1. MgScAu2 (space group P63/mmc): PBEsol calculated energy band gap 0.00 eV